Simulation summary

At the DFT (r2SCAN) level, In2GaAs2Bi [Cm] (remark: metallic, and in good metals electrons carry most of the heat; the lattice part leaves out scattering by electrons, so may be too high) shows a lowest ω_opt(Γ) (< 0 if imaginary) of 33.78 cm⁻¹, a mean phonon thermal conductivity κ_ph at a temperature of 300 K of 6.123 W/mK and an isotropic average of the lattice thermal conductivity tensor at room temperature in the absence of isotopic disorder of 6.134 W/mK.